First-principles data

compound & space group & theory & atomic volume [Å³/atom] \\
\hline
In$_{8}$Se & I4/mmm, tetragonal & DFT (r2SCAN) & 26.5 \\